Simulation summary

* GdTiGe (I4/mmm): r²SCAN percent change of axes for 1 percent of volume (a) 0.35, percent change of axes for 1 percent of volume (c) 0.30
* Fe2Co3 (I4/mmm): r²SCAN percent change of axes for 1 percent of volume (a) 0.34, percent change of axes for 1 percent of volume (c) 0.33